First-principles data

compound & space group & case & method & result \\
\hline
LaY7O12 & C2/c & Sm on La's site, in the growth that favours it most & r2SCAN with HSE06 band edges & defect formation energy E^f for a mid-gap Fermi level -0.08 eV \\
NaLi3SiO4 & I41/a, tetragonal & - & r2SCAN shifted to the HSE06 gap & long-wavelength index of refraction 1.56; high-frequency dielectric constant 2.44; index of refraction n for 589 nm light 1.58; double refraction at long wavelengths 0.008; birefringence at 589 nm 0.008; constringence 66 \\
AgCu2TeS & P21/m, monoclinic & - & DFT-HSE06 & calculated Eg 0.0 eV \\
Sc3ZnO & P63/m, hexagonal & point defect C_O, 1 in every 6 substituted & DFT-PBEsol & ΔE_sub 4.9 eV \\
α-zinc orthosilicate & - & point defect In_Si & the study of a defect (r2SCAN, along one configuration coordinate) & defect luminescence FWHM at room temperature 0.60 eV; defect Huang-Rhys factor S 18.1 \\
La2CoGaSb & P4/mmm, tetragonal & - & mBEEF & electronic DOS in a window of about ±0.2 eV centered on the Fermi energy 0.436 states/eV per atom \\
CdZnSe2 & P-4m2 & neutral Cd vacancy, Cd-rich & r2SCAN+rVV10 & E_form 3.5 eV \\
Sr2FeTeO6 & P-1, triclinic & - & r2SCAN+U & O 2p orbital occupancy per atom 5.2; normalized first moment of the occupied O 2p projected density of states about the VBM -3.82 eV \\
Ba5Au2O8 & I4/mmm, tetragonal & CB electrons & r2SCAN with spin–orbit coupling & maximum PF/τ at room temperature 3.6 ×10¹⁰ W/(m K² s); maximum PF/τ at 600 K 9.8 ×10¹⁰ W/(m K² s); maximum PF/τ at 900 K 16 ×10¹⁰ W/(m K² s) \\
Sr2Au6ZnSn & C2/m, monoclinic & - & DFT-r2SCAN & interband part of Im ε(ω) at a photon energy of 0.5 eV 78; interband part of Im ε(ω) at a photon energy of 0.75 eV 51; interband part of Im ε(ω) at a photon energy of 1 eV 37; interband part of Im ε(ω) at a photon energy of 1.25 eV 31; interband part of Im ε(ω) at a photon energy of 1.5 eV 24; interband part of Im ε(ω) at a photon energy of 2 eV 14 \\
CrNiPdPt & I-4m2, tetragonal & - & DFT-r2SCAN & Vzz at the Cr nucleus 1.66 ×10²¹ V/m²; Cr quadrupolar asymmetry parameter ηQ 0.30; magnitude of the Cr quadrupole coupling constant 6.01 MHz; highest Cr NQR frequency 3.05 MHz; Ni quadrupolar asymmetry parameter ηQ 0.78 \\
orthorhombic Ca2Sn(100)/orthorhombic Ge2ON2(010) & - & - & r2SCAN+rVV10 & separation work 2.85 J/m²; shortest nearest-neighbor distance across the interface 2.26 Å; interface dipole (ID) -1.30 eV \\